| Formula | Symmetry | Case | Method | Remark | Formation energy with the Fermi level at midgap [eV] |
|---|---|---|---|---|---|
| CoBiSe | P2_13, No. 198 | H interstitial, in the growth that favours it most | r2SCAN with HSE06 band edges | - | 1.06 |
| C9H5CrNO4 | P21/c | F on O's site, site 4e at 0.45 0.62 0.05, in equilibrium with the phases into which the crystal would decompose | r2SCAN+rVV10 with HSE06 band edges | further charges may be stable | 1.62 |
| InZn2AgTe4 | I-42m, No. 121 | missing Ag atom, in the growth that favours it most | r2SCAN+rVV10 with HSE06 band edges | - | 0.04 |
| perovskite GaYO3 | - | Y-site Mg, in the growth that favours it most | r2SCAN with HSE06 band edges | - | 0.51 |
| ZnSnSb2 | I-42d | Sn on Zn's site, in the growth that favours it most | r2SCAN+rVV10 with HSE06 band edges | further charges may be stable | 0.97 |
| ordered Mg0.5Zn0.5Se | Pna2_1, No. 33 | Zn on the Se site, site 4a at 0.07 0.62 0.37, in the growth that favours it most | r2SCAN+rVV10 with HSE06 band edges | further charges may be stable | 3.03 |
| SnZrF6 | P2/c, No. 13 | Sn interstitial, in the growth that favours it most | r2SCAN+rVV10 with HSE06 band edges | - | 2.16 |
| Ba3IrC3N3 | P6_3/m, No. 176 | N-site O, in the growth that favours it most | r2SCAN with HSE06 band edges | further charges may be stable | 1.86 |